DFT results

We ran r²SCAN, from the Fermi surface on NiMnCaGe2 (space group No. 129) and found that its mean plasma frequency is 3.31 eV.
We ran r²SCAN, from the Fermi surface on Sr2C2I (space group No. 15) and found that its mean plasma frequency is 2.30 eV.
We ran r²SCAN+rVV10, from the Fermi surface on Y2HgZn3 (space group P6/mmm) and found that its mean plasma frequency is 4.70 eV.
We ran r²SCAN, from the Fermi surface on SrRh2P2 (space group I4/mmm) and found that its mean plasma frequency is 4.31 eV.
We ran r²SCAN, from the Fermi surface on Mo2VP (space group No. 121) and found that its mean plasma frequency is 2.21 eV.
We ran r²SCAN, from the Fermi surface on YNbCo2Ge2Si2 (space group Immm) and found that its mean plasma frequency is 2.67 eV.
We ran r²SCAN+rVV10, from the Fermi surface on PtNiTe2 (space group No. 160) and found that its mean plasma frequency is 5.66 eV.
When eta-Mn3Mo3C is calculated with r²SCAN, from the Fermi surface, the mean plasma frequency is 1.84 eV.
When Ni4ScAs2 (space group No. 136) is calculated with PBE, from the Fermi surface, the mean plasma frequency is 2.77 eV.
We ran r²SCAN, from the Fermi surface on LaHCl (space group P4/nmm) and found that its mean plasma frequency is 2.10 eV.
When Ni3Sr2KN3 (space group No. 47) is calculated with r²SCAN, from the Fermi surface, the mean plasma frequency is 4.55 eV.
We ran r²SCAN, from the Fermi surface on Li2PtGa (space group F-43m) and found that its mean plasma frequency is 7.58 eV.
When Sn3Sr2Na (space group No. 63) is calculated with r²SCAN+rVV10, from the Fermi surface, the mean plasma frequency is 2.36 eV.
We ran r²SCAN, from the Fermi surface on PdSrSi (space group No. 198) and found that its mean plasma frequency is 2.58 eV.
When Sn2Rh (space group No. 64) is calculated with r²SCAN, from the Fermi surface, the mean plasma frequency is 3.79 eV.
We ran r²SCAN+rVV10, from the Fermi surface on In7Pd2Pr (space group No. 139) and found that its mean plasma frequency is 5.22 eV.